DFT results

## trigonal ScAlTeO6 [P-31c], Sb-for-Te substitution
HSE06 hybrid DFT results
remark: further charges may be stable
transition level above valence band (0/-1): 0.89 eV
transition level below conduction band (0/-1): 4.40 eV

## hexagonal SrGaGe [P63/mmc]
G₀W₀@r2SCAN results
narrowing of the bands at the Fermi level by G0W0 from r2SCAN: -2 %
occupied bandwidth by G0W0 from r2SCAN: 7.07 eV
quasiparticle weight Z at the Fermi level by G0W0 from r2SCAN: 0.737

## Hf2Si3N5 [I4/mmm]
GGA-PBEsol results
volume: 10.2 Å³ per atom

## EuMoO4 [I41/a]
r2SCAN meta-GGA results
plasma frequency: 0.37 eV
rms Fermi velocity: 0.71 ×10⁵ m/s
resistivity times mean free path: 337 ×10⁻¹⁶ Ω m²
lowest plasma frequency: 0.25 eV
highest plasma frequency: 0.42 eV
resistivity times mean free path along best axis: 270 ×10⁻¹⁶ Ω m²

## tetragonal Pb4MnSe2Te3 [I4mm], +2.4% equibiaxial strain in (001)
PBEsol+U results
remark: not the ground state
computed band gap: 0.41 eV

## monoclinic KNa2Ni2O4 [P21/c]
r2SCAN+U results
elastic constant (C11): 136 GPa
elastic constant (C12): 35.9 GPa
elastic constant (C13): 35.7 GPa
elastic constant (C22): 184 GPa
elastic constant (C23): 25.1 GPa
elastic constant (C33): 71.0 GPa

## Pt4Au2Si7 [C2/m]
r2SCAN meta-GGA results
unscreened plasma energy of free electrons: 3.67 eV
least unscreened plasma energy over polarisations: 1.57 eV
lowest plasmon: 19.07 eV
sunlight absorbed by an opaque piece: 44 %
daylight through a 10 nm film: 25 %
width of hyperbolic range: 0.27 eV

## tetragonal ordered In0.4Ga0.2Al0.4P [I-4m2]
GGA-PBEsol results
computed band gap: 1.40 eV

## monoclinic BiCuMgS3 [P21/m]
r2SCAN meta-GGA results
density: 5.43 g/cm³

## Au(111)/rutile-type GeO2(100) interface
r2SCAN+rVV10 with HSE06 band edges results
electron barrier: -0.03 eV

## cubic Rb2LiCeI6 [Fm-3m]
HSE06 hybrid DFT results
sizes of the largest moments within atomic spheres (Ce): 1.00 μB

## rhombohedral ordered In0.6Ga0.4P0.2Sb0.8 [R3m], Ge-for-Sb substitution (site 2 of 4), 1 in every 16 substituted
GGA-PBEsol results
density of states within about 0.4 eV of the Fermi level: 0.145 states/eV per atom

## orthorhombic ordered In0.8Ga0.2As0.6Sb0.4 [Imm2]
HSE06 hybrid DFT results
remark: doubtful: it includes the strain energy of another functional's geometry
formation energy: -0.02 eV per atom

## cubic NbRh3 [Pm-3m]
r2SCAN meta-GGA results
highest mode slope: 2.0 cm-1/GPa
highest mode Gruneisen parameter: 2.51
least Gruneisen parameter of modes from 50 cm-1: 2.5
bulk modulus: 274 GPa

## monoclinic P4SO6 [P21/c]
rVV10 results
lowest optical phonon at the zone centre (negative if imaginary): 43.28 cm⁻¹

## triclinic C10H12Br10S8 [P-1]
r2SCAN+rVV10 results
elastic constant (C45): -2.7 GPa
elastic constant (C46): -0.5 GPa
elastic constant (C56): 0.6 GPa

## tetragonal WMo8 [I4/mmm]
r2SCAN meta-GGA results
elastic constant (C11): 502 GPa
elastic constant (C12): 167 GPa
elastic constant (C13): 167 GPa
elastic constant (C33): 501 GPa
elastic constant (C44): 110 GPa
elastic constant (C66): 111 GPa

## cubic ordered Ba0.5Ca0.5Ta0.5Nb0.5O3 [F-43m]
MACE-MPA-0 (machine-learned potential) results
lowest optical phonon at the zone centre (negative if imaginary): -141.3 cm⁻¹

## Sr2PtZn [R3m]
r2SCAN+rVV10 results
bulk modulus: 29 GPa

## C4H6O3 [P21/c]
r2SCAN+rVV10 results
bulk over shear modulus: 1.66
longitudinal sound speed: 4.03 km/s
transverse sound speed: 2.33 km/s
mean sound speed: 2.59 km/s
Debye temperature: 381 K
minimum lattice thermal conductivity: 1.2 W/(m K)

## trigonal LiSnSbCl6 [P312], 119Sn Mössbauer parameters
r2SCAN+rVV10 results
isomer shift against CaSnO3 or SnO2 (Sn): 4.35 mm/s
quadrupole splitting (Sn): -0.01 mm/s
field gradient Vzz (Sn): 0.081 ×10²¹ V/m²
field gradient's asymmetry (Sn): 0.00

## monoclinic SrAgO2 [C2/m], +2.4% axial strain in the [001] direction
GGA-PBEsol results
lowest optical phonon at the zone centre (negative if imaginary): 67.30 cm⁻¹

## tetragonal NbPd9Al2 [P4/mmm]
r2SCAN meta-GGA results
reflectance (450 nm): 60 %
reflectance (550 nm): 65 %
reflectance (633 nm): 65 %
reflectance (650 nm): 64 %

## film of Cu2CdGeTe4(001) (I-42m) on PbZrO3(001) (Pbam)
r2SCAN+rVV10 with HSE06 band edges results
valence offset (film less substrate): 1.38 eV
conduction offset (film less substrate): -1.63 eV